formula	space group	theory	result
δ′-NbN	P6$_3$/mmc, No. 194	SevenNet-l3i5 (machine-learned potential)	unit-cell volume 43.82 Å³; number of atoms in the cell 4
Pd2ZnH2	I4/mmm	r²SCAN	unit cell volume (Z = 2) 97.90 Å³; volume per atom 9.790 Å³
HfTi3	P4/mmm	GGA-PBE	unit cell volume (4 atoms) 74.76 Å³
Ba5In4Te4S7	Imm2	r2SCAN+rVV10	unit cell volume 1264 Å³; number of formula units Z 2
ScNaNCl	R3m, No. 160	GGA-PBEsol	cell volume (hexagonal axes) 189.0 Å³; number of formula units Z 3
InLa$_2$Te	Cmcm, No. 63	BEEF-vdW	cell volume V 548.6 Å³; number of formula units Z 4
CuWHf$_2$	P4/mmm, No. 123	DFT-LDA	conventional cell volume 66.76 Å³; number of atoms in the cell 4
Cm$_2$CoB$_3$	P6/mmm, No. 191	r²SCAN	unit cell volume (12 atoms) 165.1 Å³